{"compound": "Al1 Ba3 O6 Sc1", "space_group": "Cmcm, orthorhombic", "method": "hybrid DFT (HSE06)", "volume of the conventional unit cell (Z = 4) [Å³]": 686.7, "volume per atom [Å³]": 15.61}
{"compound": "Sr15LaAcHf15O48", "space_group": "P1", "method": "r2SCAN0", "volume of the conventional unit cell (80 atoms) [Å³]": 1101}
{"compound": "Ag2 As1 P1 Rb4", "space_group": "Amm2, orthorhombic", "method": "DFT-PBEsol", "volume of the conventional unit cell (16 atoms) [Å³]": 497.8, "volume per atom [Å³]": 31.11}
{"compound": "N4 Sc2 Zr3", "space_group": "P-3m1, trigonal", "method": "r2SCAN+rVV10", "unit cell volume [Å³]": 117.4, "number of formula units Z": 1, "volume per atom [Å³]": 13.05}